Computed values

crystal, symmetry, case, functional, remark, result
TiGeTe6, C2/m, "point defect O(Te), 4i site, fractional coordinates 0.37, 0, 0.54, growth regime where this defect forms most readily", r2SCAN+rVV10 with HSE06 band edges, -, defect formation enthalpy with the Fermi energy at midgap 2.29 eV
double perovskite MoMgBa2O6, -, point defect Mo(Mg), r2SCAN with HSE06 band edges, further charges may be stable, unpaired-spin count for q = +4 0.00; unpaired-spin count for q = +3 1